ditellurium pentoxide (space group P21); PBE; unit cell volume: 212.2 Å³; number of atoms in the cell: 14; volume per atom: 15.16 Å³